Calculated properties

Cd5OS4 (I-4m2, No. 119), holes | r²SCAN+SOC (remark: The undoped crystal's own electrons and holes change the coefficient by 10 μV/K or more up to 10¹⁸ per cm³ at 900 K, and the second set's often at heavier doping and lower temperature too. Those values hang on the gap, and on giving electrons and holes the same relaxation time. r2SCAN usually makes a gap too narrow) | Seebeck coefficient (1e+18 cm⁻³ doping, 600 K) 715 uV/K | Seebeck coefficient (1e+19 cm⁻³ doping, 600 K) 516 uV/K | Seebeck coefficient (1e+20 cm⁻³ doping, 600 K) 319 uV/K | Seebeck coefficient (1e+21 cm⁻³ doping, 600 K) 135 uV/K
Cs2Pb2PaS6 (C2/m) | r²SCAN+rVV10 | closest Pa–S contact distance 2.65 angstrom | closest Pb–S contact distance 2.88 angstrom | closest Cs–S contact distance 3.47 angstrom